Formula; Symmetry; Functional; Computed VBM–CBM gap [eV]
orthorhombic Ag₂HgSiSe₄; Pmn2₁, no. 31; HSE06; 1.01